{"formula": "tetragonal Hf1 Mg1 Mn2", "sg": "P4/mmm", "xc": "DFT-r2SCAN", "unit cell volume (Z = 1) [Å³]": 72.28}
{"formula": "Si2GeC", "sg": "Cm", "xc": "LAK", "conventional cell volume [Å³]": 109.9, "number of atoms in the cell": 8}
{"formula": "rhombohedral C2 Ta1 Ti1 V1", "sg": "R3m", "xc": "DFT-r2SCAN", "cell volume V (hexagonal axes) [Å³]": 173.5, "number of atoms in the cell": 15}
{"formula": "monoclinic C2 Cr3 Mo2", "sg": "C2/m", "xc": "DFT-r2SCAN", "unit cell volume (14 atoms) [Å³]": 146.9}
{"formula": "tetragonal P1 Zr2", "sg": "P4/nmm", "xc": "r²SCAN+SOC", "volume of the conventional unit cell (Z = 2) [Å³]": 111.7, "volume per atom [Å³]": 18.62}
{"formula": "monoclinic Al1 B1 Cu2 S4", "sg": "C2", "xc": "PET-OMAD-S (machine-learned potential)", "volume of the conventional unit cell (16 atoms) [Å³]": 253.6, "volume per atom [Å³]": 15.85}
{"formula": "SnCdTe2", "sg": "R3m", "xc": "DFT-r2SCAN", "unit cell volume (hexagonal axes) [Å³]": 483.8, "number of formula units Z": 3}
{"formula": "Rh2Pd13", "sg": "P-1", "xc": "DFT-r2SCAN", "unit cell volume [Å³]": 223.2, "number of formula units Z": 1, "volume per atom [Å³]": 14.88}
{"formula": "rhombohedral Ni4 O8 Zn3", "sg": "R-3m", "xc": "r²SCAN+U", "cell volume V (hexagonal axes, Z = 3) [Å³]": 441.5}
{"formula": "WMoSe4", "sg": "P-6m2", "xc": "DFT (LDA)", "unit cell volume [Å³]": 116.5, "number of formula units Z": 1, "volume per atom [Å³]": 19.42}
{"formula": "rock-salt tantalum carbide", "xc": "DFT-PBEsol", "cell volume V [Å³]": 87.60, "number of atoms in the cell": 8}
{"formula": "ZrNiCuSi2", "sg": "I-4m2", "xc": "DFT-r2SCAN", "unit cell volume [Å³]": 138.6, "number of formula units Z": 2, "volume per atom [Å³]": 13.86}
{"formula": "rhombohedral Al1 O2 Tl1", "sg": "R32", "xc": "DFT-r2SCAN", "volume of the conventional unit cell (hexagonal axes, Z = 6) [Å³]": 356.4, "volume per atom [Å³]": 14.85}
{"formula": "hexagonal Al1 Cu2 Ga1 O4", "sg": "P-6m2", "xc": "BEEF-vdW", "volume of the unit cell [Å³]": 175.4, "number of atoms in the cell": 16}
{"formula": "K2MoCl3Br3", "sg": "R3m", "xc": "DFT-PBE", "unit cell volume (hexagonal axes, 27 atoms) [Å³]": 825.1, "volume per atom [Å³]": 30.56}
{"formula": "trigonal F1 Fe1 Se1", "sg": "P3m1", "xc": "rev-vdW-DF2", "unit cell volume [Å³]": 47.70, "number of atoms in the cell": 3}
{"formula": "MoGe63", "sg": "P-43m", "xc": "DFT-r2SCAN", "unit cell volume (64 atoms) [Å³]": 1466, "volume per atom [Å³]": 22.91}
{"formula": "CaCdSe2", "sg": "R-3m", "xc": "DFT-r2SCAN", "unit cell volume (hexagonal axes) [Å³]": 294.8, "number of atoms in the cell": 12}
{"formula": "trigonal Ge2 N1 Zr6", "sg": "P-31m", "xc": "DFT-HSE06", "volume of the conventional unit cell [Å³]": 182.9, "number of atoms in the cell": 9}
{"formula": "orthorhombic Cu1 Li7", "sg": "Cmmm", "xc": "HISS", "cell volume V [Å³]": 298.1, "number of atoms in the cell": 16}
{"formula": "tetragonal CSe2 (carbon diselenide)", "sg": "P42/mnm", "xc": "PBEsol+D3", "remark": "doubtful: it relaxed to a cell whose proportions differ from the given one's by over 8%", "unit-cell volume [Å³]": 166.7, "number of formula units Z": 2, "volume per atom [Å³]": 27.79}
{"formula": "monoclinic Au4 Pd3 Sc1 Ti1", "sg": "Cm", "xc": "PET-MAD-S 1.6 (machine-learned potential)", "unit-cell volume [Å³]": 296.7, "number of formula units Z": 2, "volume per atom [Å³]": 16.48}
{"formula": "spinel cobalt chromite", "sg": "Fd-3m", "xc": "DFT-r2SCAN", "conventional cell volume (56 atoms) [Å³]": 574.6}
{"formula": "orthorhombic Bi2 S5 Sn2", "sg": "Pnma", "xc": "rev-vdW-DF2", "cell volume V (36 atoms) [Å³]": 902.9}